Task: estimate the r2SCAN meta-GGA result for chalcopyrite SnMgP2.
Answer: mean linear thermal expansivity at room temperature 4.073 ppm/K, mean Gruneisen parameter ⟨γ⟩ (300 K) 0.527, heat capacity Cp at room temperature 88.48 J/(mol K) and S(298.15 K) 111.20 J/(mol K)

Task: estimate the r2SCAN meta-GGA result for Sc3CSb in Pm-3m, No. 221.
Answer: E_hull 0.0 meV atom⁻¹, crystal binding energy relative to isolated atoms 5.34 eV per atom, DOS at the Fermi level 0.59 per eV per atom, band-structure Sommerfeld coefficient γ_band 6.90 mJ/(mol K²), mass density 4.85 g/cm^3 and ΔEf with SOC -0.894 eV per atom

Task: estimate the r2SCAN meta-GGA result for V7S8 in P-1, No. 2.
Answer: phonon contribution to the entropy (T = 50 K) 15 J/(mol K), phonon contribution to the entropy (T = 100 K) 81 J/(mol K), phonon contribution to the entropy (T = 200 K) 238 J/(mol K), phonon contribution to the entropy (T = 298 K) 362 J/(mol K), phonon contribution to the entropy (T = 600 K) 606 J/(mol K) and phonon contribution to the entropy (T = 1000 K) 794 J/(mol K)

Q: What does r2SCAN meta-GGA give for Al3Co2Ag in P4/mmm, No. 123?
A: The lowest optical phonon frequency at Γ (imaginary shown as negative) is 75.66 cm⁻¹, the mean linear thermal expansivity at room temperature is 10.81 ppm/K, the mean Gruneisen parameter ⟨γ⟩ (300 K) is 1.653, the heat capacity Cp at room temperature is 136.26 J/(mol K) and the S(298.15 K) is 154.08 J/(mol K).

Q: What does r2SCAN+rVV10 give for AgLa2Se in Cmcm, No. 63?
A: The E_hull is 34 meV atom⁻¹, the crystal binding energy relative to isolated atoms is 4.81 eV per atom, the DOS at the Fermi level is 0.67 per eV per atom, the band-structure Sommerfeld coefficient γ_band is 6.28 mJ/(mol K²) and the mass density is 6.73 g/cm^3.

Q: What does r2SCAN+U give for Ba3CrHf2O9 in C2/m?
A: The CV,m at 50 K is 60 J/(mol K), the CV,m at 100 K is 148 J/(mol K), the CV,m at 200 K is 258 J/(mol K), the CV,m at 298 K is 308 J/(mol K), the CV,m at 600 K is 354 J/(mol K) and the CV,m at 1000 K is 366 J/(mol K).

Q: What does r2SCAN meta-GGA give for Hf2N in R-3m, No. 166?
A: The E_hull is 99 meV atom⁻¹, the crystal binding energy relative to isolated atoms is 7.10 eV per atom, the DOS at the Fermi level is 0.44 per eV per atom, the band-structure Sommerfeld coefficient γ_band is 3.15 mJ/(mol K²), the mass density is 13.26 g/cm^3 and the ΔEf with SOC is -1.264 eV per atom.

Q: What does r2SCAN meta-GGA give for YPd7Sb2 in I4/mmm?
A: The E_hull is 45 meV atom⁻¹, the crystal binding energy relative to isolated atoms is 4.39 eV per atom, the DOS at the Fermi level is 0.41 per eV per atom, the band-structure Sommerfeld coefficient γ_band is 9.6 mJ/(mol K²), the mass density is 9.69 g/cm^3 and the ΔEf with SOC is -0.592 eV per atom.